{"compound": "intermetallic Sc₅FeZn₄", "space_group": "No. 123", "method": "DFT (r2SCAN)", "net moment [μB/atom]": 0.00}
{"compound": "Ba₃ScNb₂O₉ (barium scandium niobium oxide)", "space_group": "No. 164", "method": "DFT (r2SCAN)", "net moment [μB/atom]": 0.00}
{"compound": "intermetallic SrCoIn₅", "space_group": "No. 123", "method": "DFT (r2SCAN)", "net moment [μB/atom]": 0.00}
{"compound": "intermetallic YMnZn₁₁", "space_group": "No. 12", "method": "DFT (r2SCAN)", "net moment [μB/atom]": 0.00}
{"compound": "hafnon (hafnium silicate)", "method": "DFT (r2SCAN)", "net moment [μB/atom]": 0.00}
{"compound": "Na₃TiF₆ (sodium titanium fluoride)", "space_group": "No. 14", "method": "r2SCAN+U", "net moment [μB/atom]": 0.10}
{"compound": "CoRuWTe₆ (cobalt ruthenium tungsten telluride)", "space_group": "No. 62", "method": "r2SCAN+rVV10", "net moment [μB/atom]": 0.00}
{"compound": "intermetallic Ta₂MnFe", "space_group": "No. 123", "method": "r2SCAN-L", "net moment [μB/atom]": 0.21}
{"compound": "K₄NaPa₃Se₈ (potassium sodium protactinium selenide)", "space_group": "No. 166", "method": "r2SCAN+rVV10", "net moment [μB/atom]": 0.25}
{"compound": "CdAlAsS", "space_group": "No. 160", "method": "hybrid DFT (HSE06)", "net moment [μB/atom]": 0.00}
{"compound": "Ti11CrGa6", "space_group": "P-62m", "method": "DFT (r2SCAN)", "net moment [μB/atom]": 0.17}
{"compound": "NiInO₃ (nickel indium oxide)", "space_group": "No. 146", "method": "r2SCAN+U", "net moment [μB/atom]": 0.00}
{"compound": "CeAc2CrO6", "space_group": "Fm-3m", "method": "r2SCAN+U", "net moment [μB/atom]": 0.00}
{"compound": "intermetallic PtNi₃(10-10)", "space_group": "No. 166", "system": "6.8 Å film", "method": "DFT (PBEsol)", "net moment [μB/atom]": 0.62}
{"compound": "Mn₃HgTe₄ (manganese mercury telluride)", "space_group": "No. 6", "method": "TM", "remark": "not the ground state", "net moment [μB/atom]": 1.87}
{"compound": "intermetallic La₂Ni₂Au", "space_group": "No. 65", "method": "DFT (r2SCAN)", "net moment [μB/atom]": 0.00}
{"compound": "RbEuSiS4", "space_group": "P212121", "method": "r2SCAN+rVV10", "net moment [μB/atom]": 0.86}
{"compound": "Ga₁₂PoS₁₁", "space_group": "No. 1", "method": "HSE06+D3", "net moment [μB/atom]": 0.00}
{"compound": "Li₃Ni₂SbO₆", "space_group": "No. 12", "method": "r2SCAN+U", "net moment [μB/atom]": 0.00}
{"compound": "Ba₆GaGe₂ (barium gallium germanide)", "space_group": "No. 71", "method": "DFT (r2SCAN)", "net moment [μB/atom]": 0.24}
{"compound": "Sc3RhO", "space_group": "I4/mcm", "method": "DFT (r2SCAN)", "net moment [μB/atom]": 0.20}
{"compound": "CoCO3", "space_group": "R-3c", "method": "r2SCAN+U", "net moment [μB/atom]": 0.00}
{"compound": "intermetallic La₂₃PdAl₇₂", "space_group": "No. 187", "method": "DFT (r2SCAN)", "net moment [μB/atom]": 0.00}
{"compound": "AgRuF6", "space_group": "P-31c", "method": "DFT (r2SCAN)", "net moment [μB/atom]": 0.00}
{"compound": "intermetallic Ti₂AgAu", "space_group": "No. 25", "system": "3 + 3 superlattice", "method": "v2-sregTM", "net moment [μB/atom]": 0.54}
{"compound": "intermetallic Sc₄NbCo₅", "space_group": "No. 123", "method": "DFT (r2SCAN)", "net moment [μB/atom]": 0.00}
{"compound": "Ca2MnPt4Ge3", "space_group": "P-4m2", "method": "DFT (r2SCAN)", "net moment [μB/atom]": 0.00}
{"compound": "intermetallic Co₄Ga", "space_group": "No. 166", "method": "DFT (r2SCAN)", "net moment [μB/atom]": 1.40}
{"compound": "K₁₃Sr₆O₆ (potassium strontium oxide)", "space_group": "No. 123", "method": "DFT (r2SCAN)", "net moment [μB/atom]": 0.00}
{"compound": "intermetallic SrCe₃Hg₄", "space_group": "No. 229", "method": "DFT (LDA)", "net moment [μB/atom]": 0.39}
{"compound": "NaPu2Br6", "space_group": "R3", "method": "r2SCAN+rVV10", "net moment [μB/atom]": 1.22}
{"compound": "Y₂MnIr₃P₄ (yttrium manganese iridium phosphide)", "space_group": "No. 115", "method": "DFT (r2SCAN)", "net moment [μB/atom]": 0.00}